| formula | space group | functional | result |
|---|---|---|---|
| AmCe$_{6}$O$_{12}$ | R-3, rhombohedral | HSE06 hybrid DFT | calculated smallest direct gap 0.17 eV |
| Np$_{2}$LiRbS$_{4}$ | Cmcm, orthorhombic | HSE06 hybrid DFT | calculated smallest direct gap 1.24 eV |
| C12H12CoN8 | P21/c | HSE06 hybrid DFT | calculated smallest direct gap 3.52 eV |
| CoGd$_{4}$At$_{5}$ | P-1, triclinic | HSE06 hybrid DFT | calculated smallest direct gap 0.27 eV |
| CrBiSr$_{2}$O$_{6}$ | C2/m, monoclinic | r2SCAN+U | calculated smallest direct gap 0.99 eV; calculated band gap with SOC 0.87 eV |
| Co$_{3}$O$_{2}$F$_{4}$ | C2/m, monoclinic | r2SCAN+U | calculated smallest direct gap 0.39 eV |
| InCuRb$_{2}$Cl$_{6}$ | Fm-3m, cubic | HSE06 hybrid DFT | calculated smallest direct gap 1.25 eV; calculated band gap with SOC 1.24 eV; calculated E$_{g}$^dir (with SOC) 1.24 eV |
| BeBaO$_{2}$ | P3$_{1}$21, trigonal | HSE06 hybrid DFT | calculated smallest direct gap 5.86 eV; calculated band gap with SOC 5.77 eV |